Calculated properties

Formula, Space group, Case, Functional, Remark, Result, measured
Tl2Fe(SeO3)2, "C2/m, no. 12", -, r²SCAN+U+rVV10, -, electron band mass 0.71 m_e, -
paracelsian-type SrGa2Si2O8, -, -, r2SCAN meta-GGA, -, specific isochoric heat capacity c_v at T = 298 K 0.535 kJ/(kg K), -
CuGa2AsS2, "I-4m2, no. 119", -, DFT (PBEsol), -, incompressibility 79 GPa, -
Zn2SiO4, "R-3, no. 148", -, r2SCAN meta-GGA, -, pressure shift rate of the highest-frequency vibrational mode 6.8 cm-1/GPa; Grueneisen coefficient of the highest-lying vibrational mode 0.95; min. Grüneisen γ (modes ≥ 50 cm-1) -3.5; B 137 GPa, -
delafossite CuCrO2, -, -, rev-vdW-DF2, -, incompressibility 154 GPa, "bulk modulus 156 GPa (delafossite, rhombohedral, powder, high-pressure XRD)"
SrHo2S4, "Pnma, no. 62", absolute temperature 300 K, r2SCAN meta-GGA, -, "lattice thermal conductivity 2.5 W/(m·K); isotopically pure lattice thermal conductivity 2.5 W/(m·K); lattice thermal conductivity κ_L for 100 nm grains 1.7 W/(m·K); lattice thermal diffusivity α_L 1.6 mm²/s; isochoric heat capacity per unit volume 1.59 MJ/(m³ K); anharmonic linewidth/frequency (heat-capacity-weighted, %) 2.1", -
Ag3Bi3SnSe8, R-3m, holes, r²SCAN + spin-orbit coupling, "The undoped crystal's own electrons and holes change the coefficient by 10 μV/K or more up to 10¹⁹ per cm³ at 300 K, up to 10²⁰ at 600 K and up to 10²⁰ at 900 K, and the second set's often at heavier doping and lower temperature too. Those values hang on the gap, and on giving electrons and holes the same relaxation time. r2SCAN usually makes a gap too narrow. HSE06 gives these bands a gap of 0.45 eV", max. power factor/τ (T = 300 K) 27 ×10¹⁰ W/(m K² s); max. power factor/τ (T = 600 K) 68 ×10¹⁰ W/(m K² s); max. power factor/τ (T = 900 K) 100 ×10¹⁰ W/(m K² s), -
Cu2Au2Ag, "C2/c, no. 15", "(001) biaxial strain, ε = -0.75%", r2SCAN meta-GGA, -, lowest zone-centre optic mode frequency (negative when imaginary) 32.52 cm⁻¹, -
Sr2CaBiO6, C2/m, -, r2SCAN meta-GGA, -, MFA critical temperature T_c 143 K; T_CW 143 K; energy span of the magnon dispersion 241 meV, -
C4H6AuClN2, "P-1, no. 2", -, r²SCAN+rVV10, -, density-of-states mass of conduction electrons 7.5 m_e; effective density of states in the conduction band at 300 K 5.2e+20 cm^-3; energy distance from the lowest conduction band to the next 0.02 eV; m_h* 1.5 m_e; density of states effective mass of holes 2.8 m_e; 300 K effective density of valence-band states N_V 1.2e+20 cm^-3, -
manganochromite (MnCr2O4), -, absolute temperature 300 K, r²SCAN+U, -, third-order force as a percentage of the second-order force for classical thermal displacements 15; % of heat-carrying phonon scattering from 4ph processes 4; coherence contribution to lattice thermal conductivity in percent 1, -
C12H24Cl4CuN6O8S2, "P-1, no. 2", -, r²SCAN+rVV10, -, VBM offset between the two spin channels 0.00 eV; opposite-spin conduction band edge above the CBM 1.68 eV, -